According to HSE, the (100) surface of Y4SiSe3 [I4/mmm] (5.7 Å film) has a work function of 2.97 eV. According to r²SCAN, V2GaC [R3m] (remark: metallic, and in good metals electrons carry most of the heat) has an electronic thermal conductivity κe at 300 K estimated using the Wiedemann-Franz law of 38 W/(m K), a Pugh's ductility index (B/G) of 1.42, a longitudinal speed of sound of 7.52 km/s, a transverse speed of sound of 4.53 km/s, a Debye-averaged speed of sound of 5.01 km/s, a θD of 656 K and a κph,min of 1.8 W/(m K). At the r²SCAN level, Ta3Fe7NiPt [P3m1] (remark: metallic, and in good metals electrons carry most of the heat) shows a Pugh's ductility index (B/G) of 2.14, a longitudinal speed of sound of 4.85 km/s, a transverse speed of sound of 2.60 km/s, a Debye-averaged speed of sound of 2.91 km/s, a θD of 367 K and a κph,min of 1.0 W/(m K). According to r²SCAN, NbNi12Ge3 [P4/mmm] has a CIE L* of 83, a CIE a* of 3, a yellowness (b*) of 4 and a CIE 1976 a,b chroma of 5. According to r2SCAN+rVV10, YTeI [Pmmn] has a hole mass along the a-axis of 0.27 m₀ and a mh* (∥ b) of 0.59 m₀. At the HSE06+D3 level, PbCu2SiS4 [P3_221] shows a net spin moment of 0.00 μB per atom. According to GGA-PBEsol, CaZn2Ga2Ge2 [P-3m1] has a net spin moment of 0.00 μB per atom. At the GGA-PBEsol level, PdAuAgIn [I-4m2] ((100)-plane biaxial strain: -2.4%) shows a minimum optical phonon frequency ω_min at the Γ point (imaginary modes negative) of 98.67 1/cm.